DFT results

r2SCAN+rVV10 predicts that orthorhombic Si3N (Cmmm, orthorhombic) has a volume of the conventional unit cell (16 atoms) of 528.6 Å³.
LDA predicts that vacancy-ordered double perovskite Cs2SnCl6 (Fm-3m) has a volume of the conventional unit cell of 1007 Å³, a number of atoms in the cell of 36 and a volume per atom of 27.98 Å³.
r2SCAN+U predicts that rhombohedral FeF3 (R-3, rhombohedral) has a unit cell volume (hexagonal axes, 24 atoms) of 337.2 Å³.
r2SCAN+U gives cubic UO (Fm-3m, cubic) a unit-cell volume of 124.6 Å³, a number of formula units Z of 4 and a volume per atom of 15.57 Å³.